Simulation summary

[HSE06] K6Po2Se (space group Immm, orthorhombic): calculated bandgap = 2.38 eV
[r²SCAN] Hf2CP (space group P63/mmc, hexagonal): unscreened free-carrier plasma energy ħω_p = 4.53 eV, minimum unscreened ħω_p over polarizations = 2.16 eV, energy of the lowest-lying plasmon = 20.46 eV, solar absorptance of an opaque sample = 52 %, daylight transmittance of a 10 nm film = 32 %, spectral width of the hyperbolic regime = 0.60 eV
[r²SCAN] TiEuN2 (space group Pmmn, orthorhombic): Im ε_inter at ħω = 0.5 eV = 20, Im ε_inter at ħω = 0.75 eV = 13, Im ε_inter at ħω = 1 eV = 8.7, Im ε_inter at ħω = 1.25 eV = 5.5, Im ε_inter at ħω = 1.5 eV = 3.7, Im ε_inter at ħω = 2 eV = 3.0
[r²SCAN+rVV10] C14H12N2O2 (space group Pc, monoclinic): number of electrons in occupied 2p states per N atom = 3.5, nitrogen 2p band centre (filled states only, valence band top at zero) = -3.81 eV
[dielectric-dependent PBE0] amorphous Sn0.8Ga0.2O1.9 on GaN (remark: a learned potential made the glass): calculated energy gap of the insulator = 3.06 eV
[r²SCAN and r²SCAN+rVV10] Si2Se3S (space group Cm, monoclinic) (remark: signs depend on the cell's orientation): 21 component of the linear electro-optic tensor r = 0.02 pm/V, 23 component of the linear electro-optic tensor r = -0.01 pm/V, 33 component of the linear electro-optic tensor r = -0.01 pm/V, 31 component of the linear electro-optic tensor r = -0.01 pm/V
[r²SCAN] GaAuMg2La (space group I4mm, tetragonal): σ_abs/V for a small spherical nanoparticle in water at λ = 400–700 nm = 21 μm²/μm³, σ_abs/V for a small spherical nanoparticle in water at λ = 700–1350 nm = 5.1 μm²/μm³
[rev-vdW-DF2] Cr3MnSe8 (space group R-3m), -3% biaxial strain in the (0001) plane: volume = 20.0 A^3/atom
[r²SCAN] SC16 GaAs, biaxial ε∥ = +1.5%, (111) plane: a-axis lattice constant = 7.014 Å, mass per unit volume = 5.570 g/cm3, avg. NN distance rNN = 2.421 Å, shortest Ga nearest-neighbour distance = 2.413 Å, longest Ga bond length in the first coordination shell = 2.542 Å, strain component in the direction normal to (111) = -0.740 %; vs lab value: unstrained GaAs (cubic, F-43m): density = 5.31 g/cm³ (298 K)
[HSE06] Zn2TeS (space group I-42d, tetragonal): volume = 24.1 A^3/atom
[SevenNet-l3i5 (machine-learned potential)] Ir3Zn7 (space group C2/m), (010) surface, 7.7 Å film: surface energy per unit area = 1.22 J/m^2
[HSE06] PbTe1−xSex (x = 0.371) (space group Fm-3m, cubic), substitutionally disordered alloy: calculated bandgap bowing coefficient b = 0.21 eV
[r²SCAN] NbFeRuGa (space group F-43m): volume = 13.8 A^3/atom
[LDA] Sc2AsSe (space group P63/mmc, hexagonal), W at the Sc position, 1 out of 16: density of electronic states g(E) within roughly 0.4 eV on either side of the Fermi level = 0.417 states/eV per atom
[r²SCAN] W5Si3 (space group I4/mcm), (110) surface, ending in half a plane of Si over 2 W: isotropic part of the surface stress tensor (positive for tension) = 4.5 N/m
[r²SCAN] PdRe3 (space group P63/mmc, hexagonal): color coordinate L* = 82, colour parameter a* = -3, CIE b* = 0.00, C* = 3
[PET-MAD-S 1.6+D3(BJ) (machine-learned potential)] GaTaO4 (space group P1) (remark: without LO-TO splitting): highest Γ-point phonon frequency = 984 1/cm
[r²SCAN+rVV10] (C8H14N2)Cl2 (space group P-1, triclinic): electron effective mass along a direction 3° from [100] = 1.1 m0, effective electron mass at 11° to the [111] direction = 9.1 m0, effective electron mass at 25° to the [01−1] direction = 25 m0
[r²SCAN+SOC] Nb2Mg2O7 (space group C2/m, monoclinic), positive charge carriers (holes): S at carrier concentration 1e+18 cm⁻³ and T = 300 K = 583 μV K⁻¹, S at carrier concentration 1e+19 cm⁻³ and T = 300 K = 386 μV K⁻¹, S at carrier concentration 1e+20 cm⁻³ and T = 300 K = 200 μV K⁻¹, S at carrier concentration 1e+21 cm⁻³ and T = 300 K = 86 μV K⁻¹
[r²SCAN+rVV10] Y2Si2O7(111)–Ag(001) interface (remark: this method failed a lab check: a work of adhesion's change between two substrates): work of separation = 0.650 J/m^2, Wad (capped at 2γ_metal) = 0.653 J/m^2, contact angle = 120 degrees
[MACE-MPA-0+D3(BJ) (machine-learned potential)] Bi2BaO4 (space group C2/m, monoclinic), at a pressure of 4.5 GPa: lowest zone-centre optic mode frequency (negative when imaginary) = 44.03 1/cm
[a learned potential] amorphous Ge38Sb21Se41 (at.%): ρ_mass = 5.004 g/cm3, atomic density = 35.229 atoms/nm³, mean coordination number ⟨r⟩ = 3.110
[PET-OMat-S (machine-learned potential)] Co2Ta8SiGe (space group P422, tetragonal): bulk modulus B = 203 GPa
[PBEsol] SnCs2Cl2At2 (space group I4/mmm, tetragonal): reciprocal of the direction-averaged inverse hole effective mass = 0.260 m0, Voigt–Reuss–Hill shear modulus = 4.27 GPa, Young's modulus (Voigt–Reuss–Hill average) = 11.68 GPa, elastic tensor component C11 = 37.58 GPa, elastic tensor component C12 = 9.88 GPa
[r²SCAN shifted to the HSE06 gap] BaZrWN4 (space group P21/m): n(0) = 2.46, high-frequency dielectric constant = 6.03, refractive index at a wavelength of 589 nm = 2.59, optical anisotropy Δn in the long-wavelength limit = 0.184, Δn at 589 nm = 0.190, Abbe number = 14
[r²SCAN+rVV10] P6/mmm ThNi2(0001) on a Fm-3m SrO(100) substrate, fit 2 (remark: this method failed a lab check: work of separation): work of separation = 1.22 J/m^2
[r²SCAN] ZrRu2Si (space group Fm-3m, cubic): Frohlich constant for electrons = 0.286, electron-polaron binding energy Eb = 11 meV, hole Fröhlich coupling constant = 0.148, h⁺ polaron binding energy = 5.8 meV, hole-polaron mass m_pol = 0.17 m0, averaged LO-phonon energy ELO = 39 meV
[r²SCAN+SOC] Pt3Bi2Se2 (space group I213), electrons (remark: The undoped crystal's own electrons and holes change the coefficient by 10 μV/K or more up to 10²¹ per cm³ at 300 K, up to 10²¹ at 600 K and up to 10²¹ at 900 K, and the second set's often at heavier doping and lower temperature too. Those values hang on the overlap, and on giving electrons and holes the same relaxation time. r2SCAN can close a real gap. HSE06 gives these bands no gap): S at carrier concentration 1e+18 cm⁻³ and T = 900 K = -13 μV K⁻¹, S at carrier concentration 1e+19 cm⁻³ and T = 900 K = -13 μV K⁻¹, S at carrier concentration 1e+20 cm⁻³ and T = 900 K = -12 μV K⁻¹, S at carrier concentration 1e+21 cm⁻³ and T = 900 K = -5 μV K⁻¹
[r²SCAN] SrGeIrO6 (space group P-31c): 11 component of the elastic stiffness tensor in Voigt notation = 240 GPa, 12 component of the elastic stiffness tensor in Voigt notation = 116 GPa, 13 component of the elastic stiffness tensor in Voigt notation = 63.4 GPa, 33 component of the elastic stiffness tensor in Voigt notation = 124 GPa, 44 component of the elastic stiffness tensor in Voigt notation = 44.6 GPa, 15 component of the elastic stiffness tensor in Voigt notation = 18.3 GPa
[r²SCAN] Sc2Zn2O5 (space group R3m, rhombohedral), Sc_Zn–Zn_Sc double antisite, charge: 0: E_f (close antisite pair) = -0.91 eV
[r²SCAN+rVV10 with HSE06 band edges] MoCu2Se4 (space group P-42m, tetragonal), N at the Se position, growth conditions most conducive to defect formation: formation energy at the VBM for charge state 0 = 2.59 eV, formation energy at the VBM for charge state -1 = 3.19 eV
[Meep, on r²SCAN] Re2PrSiC (space group Cmcm, orthorhombic): wire grid polariser extinction ratio (ER) at 365 nm = 30.0 dB, WGP transmittance T at λ = 365 nm = 65 %